SrCa2AlO4F (space group I4/mcm) | r2SCAN+U, scaled to measurement | Mn²⁺ emission energy (r2SCAN+U) 1.94 eV
CdBe2Se3 (space group Fdd2) | r2SCAN+U, scaled to measurement | Mn²⁺ emission energy (r2SCAN+U) 2.15 eV
Sr2CaF6 (space group P-3m1) | r2SCAN+U, scaled to measurement | Mn²⁺ emission energy (r2SCAN+U) 2.33 eV